[r2SCAN+rVV10 with HSE06 band edges] BaAgScSe3 in P2_1/m, H interstitial: emission linewidth at room temperature for electron capture by the 0 charge state = 0.34 eV
[r2SCAN+rVV10 with HSE06 band edges] α-germanium telluride in R3m, Ge interstitial: emission linewidth at room temperature for electron capture by the +2 charge state = 0.22 eV
[DFT-HSE06] alpha-AlF3 in R-3c, interstitial Ta: emission linewidth at room temperature for electron capture by the +3 charge state = 1.09 eV
[r2SCAN+rVV10 with HSE06 band edges] Al2Se3 in Cc, N on Se's site, site 4a at 0.16 0.08 0.38 (remark: further charges may be stable): emission linewidth at room temperature for electron capture by the 0 charge state = 0.33 eV
[r2SCAN+rVV10 with HSE06 band edges] BaP3 in C2/m, Ge dopant on a P site, site 4i at 0.41 0 0.02: emission linewidth at room temperature for electron capture by the 0 charge state = 0.27 eV
[r2SCAN+rVV10 with HSE06 band edges] stibnite-type BiSbSe3, Sn dopant on a Bi site (remark: further charges may be stable): emission linewidth at room temperature for electron capture by the 0 charge state = 0.26 eV
[DD-RSH-CAM] Si2(CN2)N2 in Aea2, In on C's site (remark: further charges may be stable): emission linewidth at room temperature for electron capture by the 0 charge state = 0.70 eV
[r2SCAN with HSE06 band edges] Ba3(AsO4)2 (barium arsenate) in R-3m, Cl dopant on an O site, site 6c at 0 0 0.33 (remark: further charges may be stable): FWHM at room temperature of the luminescence from hole capture by a centre of charge -1 = 0.69 eV